Simulation summary

At the r2SCAN level, AgCo2Y5 [I4/mcm] shows a magnetic moment on the cobalt atom of 1.02 μB and a magnetic moment on the silver atom of 0.03 μB.

At the r²SCAN+rVV10 level, Cr2GaTe4 [Fd-3m] shows a magnetic moment on the gallium atom of 0.05 μB, a magnetic moment on the chromium atom of 3.37 μB and a magnetic moment on the tellurium atom of -0.11 μB.

At the r²SCAN+rVV10 level, Rb3S8U3Zr [R-3m] shows a magnetic moment on the uranium atom of 2.41 μB and a magnetic moment on the zirconium atom of 0.24 μB.

At the r2SCAN level, AuCuF6 [R-3] shows a magnetic moment on the copper atom of 0.96 μB and a magnetic moment on the gold atom of -0.72 μB.

At the r2SCAN level, B2CoNb2 [P4/mbm] shows a magnetic moment on the niobium atom of 0.13 μB and a magnetic moment on the cobalt atom of 1.70 μB.

At the r2SCAN level, IrK4O6 [R-3c] shows a magnetic moment on the iridium atom of 0.31 μB.

According to r²SCAN+rVV10, Br6Hg3Rb2U [C2/m] has a magnetic moment on the uranium atom of 1.95 μB.

At the r2SCAN level, CrMnTi [Imma] shows a magnetic moment on the titanium atom of -0.39 μB, a magnetic moment on the chromium atom of -0.69 μB and a magnetic moment on the manganese atom of 2.13 μB.

According to r2SCAN, AcB12H12 [P31c] has a magnetic moment on the actinium atom of 0.11 μB.

At the r²SCAN+U level, double perovskite FeIrO6Sr2 [C2/m] shows a magnetic moment on the iron atom of 3.92 μB and a magnetic moment on the iridium atom of 0.94 μB.

At the r2SCAN level, Fe2AlSi [Fm-3m] shows a magnetic moment on the iron atom of 0.20 μB.

At the r²SCAN+rVV10 level, BiLaY [Cmcm] shows a magnetic moment on the lanthanum atom of 0.16 μB and a magnetic moment on the yttrium atom of 0.32 μB.

According to r²SCAN+U, Cu2MnO4Sb [P-3m1] has a magnetic moment on the copper atom of -0.07 μB and a magnetic moment on the manganese atom of 3.89 μB.

According to r²SCAN+U, Cs2NaCeBr6 [Fm-3m] has a magnetic moment on the cerium atom of 1.00 μB.

At the r²SCAN+U level, Cl6NpTl2 [P2_1/c] shows a magnetic moment on the neptunium atom of 2.87 μB.

According to r²SCAN+U+rVV10, MoICl3 [Cc] has a magnetic moment on the molybdenum atom of 1.89 μB and a magnetic moment on the iodine atom of -0.41 μB.

According to r²SCAN+U, NaMo(SO4)2 [P-3] has a magnetic moment on the molybdenum atom of 1.79 μB.

According to r2SCAN, Gd2O12S3 [R-3c] has a magnetic moment on the gadolinium atom of 6.86 μB.

According to r²SCAN+U, F6InTl2V [P-1] has a magnetic moment on the vanadium atom of 1.53 μB.

At the r2SCAN level, Eu3H3O8V [P2_1/m] shows a magnetic moment on the vanadium atom of 0.04 μB.

According to r²SCAN+U, Tl2Cu(SeO4)2·6H2O [P21/c] has a magnetic moment on the copper atom of 0.78 μB.

According to r2SCAN, Fe2GaPt [F-43m] has a magnetic moment on the platinum atom of 0.25 μB and a magnetic moment on the gallium atom of -0.05 μB.

At the r2SCAN level, FeSe8Ta4 [P6_3/mmc] shows a magnetic moment on the iron atom of 3.23 μB.

At the r2SCAN level, Fe6PdRh [Cmmm] shows a magnetic moment on the rhodium atom of 1.00 μB and a magnetic moment on the palladium atom of 0.53 μB.

According to r²SCAN+rVV10, ZnNiMnTe3 [P21/m] has a magnetic moment on the nickel atom of -0.49 μB and a magnetic moment on the manganese atom of 4.05 μB.

According to r²SCAN+U, CeF4Li [I4_1/a] has a magnetic moment on the cerium atom of 0.95 μB.

At the r²SCAN+U level, AgCr2FeO8 [P-3m1] shows a magnetic moment on the iron atom of 4.00 μB and a magnetic moment on the chromium atom of 0.06 μB.

According to r2SCAN, Mn8N [I4/mmm] has a magnetic moment on the nitrogen atom of 0.05 μB.

At the r2SCAN level, Li3UNp3S8 [R-3m] shows a magnetic moment on the uranium atom of 2.01 μB and a magnetic moment on the neptunium atom of 3.64 μB.

At the r²SCAN+U level, NiO11P4 [P2_1/c] shows a magnetic moment on the nickel atom of 1.76 μB.

At the r²SCAN+U level, RaMnF5 [P212121] shows a magnetic moment on the manganese atom of 3.28 μB.

According to r2SCAN, Ca4N8Pu3Ru [R-3m] has a magnetic moment on the plutonium atom of 3.48 μB and a magnetic moment on the ruthenium atom of -0.56 μB.